Computed values

crystal, symmetry, theory, remark, result
Ca2PdRuO6, C2/m, r2SCAN meta-GGA, -, energy above hull 65 meV/atom; cohesive energy 5.02 eV/atom; states at Fermi level 0.11 per eV per atom; unenhanced Sommerfeld coefficient 2.7 mJ/(mol K²); density 5.48 g/cm³
amorphous Si61Al39 oxide, -, r2SCAN+rVV10, a learned potential made the glass, vibrational entropy at 300 K 1.70 k_B per atom; zero-point energy 99.6 meV/atom